Computed values

With r2SCAN meta-GGA, we obtain for B4 Cu3 O11 Pb2 (P2/c) an energy above hull (E_hull) of 16 meV/atom, a cohesive energy per atom of 5.47 eV per atom, a density ρ of 5.81 g/cm³ and a formation energy with SOC of -1.771 eV per atom.
With r2SCAN+U+rVV10, we obtain for FeIrCl6 (P-31c) an energy above hull (E_hull) of 0.0 meV/atom, a density ρ of 4.28 g/cm³ and a formation energy with SOC of -0.880 eV per atom.
Calculations on Ce1 Cs1 Ge1 Te3 (Cmcm) with r2SCAN+rVV10 yield an energy above hull (E_hull) of 111 meV/atom, a cohesive energy per atom of 3.82 eV per atom, a density ρ of 5.09 g/cm³ and a formation energy with SOC of -1.034 eV per atom.
Calculations on Ca1 Mg1 O1 S1 (Pca2_1) with r2SCAN meta-GGA yield an energy above hull (E_hull) of 128 meV/atom, a cohesive energy per atom of 4.99 eV per atom and a density ρ of 2.59 g/cm³.
With r2SCAN+rVV10, we obtain for Cl2 Se1 Tl4 (I-42d) an energy above hull (E_hull) of 34 meV/atom, a cohesive energy per atom of 2.95 eV per atom, a density ρ of 7.64 g/cm³ and a formation energy with SOC of -0.767 eV per atom.
With r2SCAN meta-GGA, we obtain for cadmium metavanadate (C2/m) an energy above hull (E_hull) of 0.0 meV/atom, a cohesive energy per atom of 5.35 eV per atom and a density ρ of 4.20 g/cm³. In the lab, it shows a density of 4.28 g/cm³.
Calculations on F6 Rh1 Sr1 (P-1) with r2SCAN meta-GGA yield an energy above hull (E_hull) of 0.0 meV/atom, a cohesive energy per atom of 4.28 eV per atom and a density ρ of 4.97 g/cm³.
Calculations on Mg5MnS6 (C2/m) with r2SCAN meta-GGA yield an energy above hull (E_hull) of 13 meV/atom, a cohesive energy per atom of 4.03 eV per atom and a density ρ of 2.90 g/cm³.
With r2SCAN meta-GGA, we obtain for Al1 Cu1 Ge2 S6 (C2/c) an energy above hull (E_hull) of 95 meV/atom, a cohesive energy per atom of 3.83 eV per atom and a density ρ of 3.21 g/cm³.
Calculations on F6 In1 Mo1 (Fm-3m) with r2SCAN+U yield an energy above hull (E_hull) of 29 meV/atom and a density ρ of 3.84 g/cm³.
Calculations on Ag3(SeO4)F (P-43m) with r2SCAN meta-GGA yield an energy above hull (E_hull) of 18 meV/atom, a cohesive energy per atom of 3.26 eV per atom and a density ρ of 6.08 g/cm³.
With r2SCAN+rVV10, we obtain for C7H17NaO10 (P2_1) an energy above hull (E_hull) of 147 meV/atom, a cohesive energy per atom of 4.32 eV per atom and a density ρ of 1.69 g/cm³.